Computed values

YMgCo2 in P2/m by r²SCAN -> cell volume 146.8 Å³, number of atoms in the cell 8
cubic Cr-Al compound Cr$_3$Al in Pm$\bar{3}$n by HSE06 -> cell volume (8 atoms) 92.61 Å³
BaNiO3 in Pm-3m by HSE06 (remark: doubtful) -> cell volume 61.36 Å³, number of formula units Z 1
trigonal strontium neptunium iridium oxide SrNpIrO$_6$ in P$\bar{3}$1c by r²SCAN -> cell volume (18 atoms) 269.8 Å³
orthorhombic calcium iron cobalt silicide Ca$_2$FeCo$_3$Si$_4$ in C222 by HSE06 -> cell volume 295.4 Å³, number of formula units Z 2
zinc orthosilicate phase III by HSE06 -> cell volume (Z = 4) 352.5 Å³, volume per atom 12.59 Å³
C40 niobium disilicide in P6$_2$22 by PBEsol -> cell volume 129.4 Å³, number of formula units Z 3
cubic tin titanium fluoride SnTiF$_6$ in Fm$\bar{3}$m by rSCAN -> cell volume 613.2 Å³, number of atoms in the cell 32, volume per atom 19.16 Å³
In6IrO12 in R-3 by r²SCAN -> cell volume (hexagonal axes, Z = 3) 698.2 Å³
ScTiV2P2 in I4mm by r2SCAN+SOC -> cell volume (Z = 2) 173.2 Å³
orthorhombic rhenium ruthenium boride ReRuB in Cmmm by r²SCAN -> cell volume (12 atoms) 147.7 Å³
tetragonal calcium silver arsenide CaAgAs in I4$_1$md by WC -> cell volume 277.2 Å³, number of formula units Z 4, volume per atom 23.10 Å³